First-principles data

At the DFT-PBEsol level, Hf2FeAl (P4/mmm) (spins parallel) shows a lattice parameter a of 3.175 Å, a c lattice constant of 6.640 Å, a ρ_calc of 10.91 g/cm^3 and a mean NN distance of 2.746 Å.
At the DFT-HSE06 level, Sc2GaAlN4 (P4/mmm, tetragonal) (+2.4% equibiaxial strain in (001), other strain components zero) shows a calculated min. direct gap of 1.715 eV, an energy relative to the unstrained structure of 17.91 meV/atom and a ⟨σ_∥⟩ (tension positive) of 11.11 GPa.
At the SCAN+rVV10 level, GaScN2 (P-3m1, trigonal) shows a mean atomic volume of 12.2 A^3/atom.
According to DFT-r2SCAN, Zn4InGaO7 (P63/mmc, hexagonal) has a heat of formation of -1.77 eV/atom.
At the r²SCAN+rVV10 level, Y8PTe4Se3 (R-3m, rhombohedral) shows a Fermi-level density of states g(E_F) in the presence of SOC of 0.37 per eV per atom.
At the DFT-r2SCAN level, BaScZn4 (P6/mmm, hexagonal) shows a C11 of 123 GPa, a C12 of 41.6 GPa, a C13 of 14.0 GPa, a C33 of 106 GPa and a C44 of 8.1 GPa.
At the r²SCAN for the defects, against the other code's G0W0 band edges level, La3BiS6 (P21/m, monoclinic) shows a p-type Fermi-level pinning energy relative to the G₀W₀ valence band maximum of 0.97 eV and a depth of the n-type pinning level below the G₀W₀ quasiparticle CBM of 0.10 eV.
According to DFT-r2SCAN, Ag2Ga6Al (R3, rhombohedral) has a first-neighbor distance r(Ag–Al) of 2.61 Å and a first-neighbor distance r(Ag–Ga) of 2.67 Å.
At the r²SCAN+rVV10 level, amorphous Hf42Zr39Al19 oxide (remark: a learned potential made the glass) shows a volumetric mass density of 6.944 g/cm^3, a tensile modulus of 143.174 GPa, an average cation coordination number of 6.074, an average bond length of 2.067 Å and a ΔE_form of -3.606 eV/atom.
At the DFT-r2SCAN level, Pt2InAl (Pmmm) shows a first-neighbor distance r(Pt–Al) of 2.62 Å and a closest In–In contact distance of 2.87 Å.
At the DFT-r2SCAN level, Nb5RuPt4 (P4/mmm, tetragonal) shows a plasma frequency ω_p of 5.58 eV, a Fermi-surface rms average of v_F of 5.00 ×10⁵ m/s, a ρ_0λ product of 8.71 ×10⁻¹⁶ Ω m², a min. plasma freq. of 3.64 eV, a maximum plasma energy ħω_p of 6.33 eV and a ρ_0λ along the best axis of 6.77 ×10⁻¹⁶ Ω m².
According to DFT-HSE06, Sn3Ge2Si7 (P3m1) (-2% biaxial strain in the (11-20) plane) has a calculated min. direct gap of 0.604 eV.
At the r²SCAN+U+rVV10 level, C12H24Ba2Cl2N4NiO18 (P-1, triclinic) shows an average Bader volume of Cl of 34.0 Å³.
According to DFT-r2SCAN, the 119Sn nuclear gamma resonance (NGR) spectrum of Y4Sn2Ge (C2/m, monoclinic) has a Sn Mössbauer isomer shift with respect to CaSnO3 or SnO2 of 1.84 mm/s, a quadrupole splitting (QS) at the Sn site of -1.63 mm/s, a principal EFG component V_zz at the Sn site of 19.0 ×10²¹ V/m² and a quadrupole asymmetry parameter for tin of 0.46.
At the DFT-r2SCAN level, the (201) surface of Mn2SnS4 (Cmmm, orthorhombic) (top layer Mn2SnS4, then Mn2SnS4, from the bulk band edges) shows a valence band maximum below the vacuum level of 5.51 eV.
At the GFN1-xTB (tight binding) level, Ru2O3 (R-3c) shows a mean atomic volume of 11.2 A^3/atom.